Computed values

Crystal  Space group  Method  Result
Ag2BiCuF8  P-1  r2SCAN+U  energy above the convex hull 55 meV per atom; DOS at E_F 0.37 per eV per atom; γ_bare 10.6 mJ/(mol K²); density 6.30 g/cm^3; spin-orbit-corrected formation energy per atom -1.779 eV/atom
Hf2Ru5B4  Pbam  DFT (r2SCAN)  energy above the convex hull 0.0 meV per atom; cohesive energy E_c 6.89 eV/atom; DOS at E_F 0.41 per eV per atom; γ_bare 10.7 mJ/(mol K²); density 11.6 g/cm^3; spin-orbit-corrected formation energy per atom -0.625 eV/atom
La2PtGa5  Cmcm, #63  DFT (r2SCAN)  energy above the convex hull 88 meV per atom; cohesive energy E_c 4.26 eV/atom; DOS at E_F 0.31 per eV per atom; γ_bare 5.76 mJ/(mol K²); density 7.94 g/cm^3; spin-orbit-corrected formation energy per atom -0.790 eV/atom
La2AsP  R-3m, #166  r2SCAN+rVV10  energy above the convex hull 2 meV per atom; cohesive energy E_c 5.59 eV/atom; DOS at E_F 0.02 per eV per atom; γ_bare 0.20 mJ/(mol K²); density 5.58 g/cm^3
ZrV2C2  R-3m, #166  PBEsol+DMFT  electronic specific heat coefficient 6.040 mJ/(mol K²)
SrNi4In  F-43m  DFT (r2SCAN)  energy above the convex hull 167 meV per atom; cohesive energy E_c 3.82 eV/atom; DOS at E_F 0.51 per eV per atom; γ_bare 7.20 mJ/(mol K²); density 8.02 g/cm^3
Ti5Sn3Se  P63/mcm, #193  DFT (r2SCAN)  energy above the convex hull 3 meV per atom; cohesive energy E_c 4.56 eV/atom; DOS at E_F 0.55 per eV per atom; γ_bare 11.79 mJ/(mol K²); density 6.77 g/cm^3; spin-orbit-corrected formation energy per atom -0.589 eV/atom
Sr2LaPt  P4/nmm  DFT (r2SCAN)  energy above the convex hull 10 meV per atom; cohesive energy E_c 3.94 eV/atom; DOS at E_F 0.69 per eV per atom; γ_bare 6.52 mJ/(mol K²); density 5.09 g/cm^3; spin-orbit-corrected formation energy per atom -0.610 eV/atom
Ta6W  C2/m, #12  DFT (r2SCAN)  energy above the convex hull 7 meV per atom; cohesive energy E_c 7.99 eV/atom; DOS at E_F 1.04 per eV per atom; γ_bare 17.15 mJ/(mol K²); density 17.01 g/cm^3; spin-orbit-corrected formation energy per atom -0.032 eV/atom
Ca2SrO3  P-3m1  DFT (r2SCAN)  standard entropy at 298.15 K 133.20 J/(mol K)
TaRuAs  P-6m2, #187  DFT (r2SCAN)  energy above the convex hull 137 meV per atom; cohesive energy E_c 6.09 eV/atom; DOS at E_F 0.20 per eV per atom; γ_bare 1.44 mJ/(mol K²); density 12.98 g/cm^3; spin-orbit-corrected formation energy per atom -0.383 eV/atom
NbNi2Si2  I4/mmm, #139  PET-OMAD-S (machine-learned potential)  lowest optical-branch frequency at the BZ center (negative for an imaginary mode) 157.6 cm^-1; coefficient of linear expansion at 300 K averaged over the three principal axes 8.708 10⁻⁶/K; Grüneisen coefficient at a temperature of 300 K 1.741; Cp (300 K) 109.65 J/(mol K); standard entropy at 298.15 K 126.50 J/(mol K)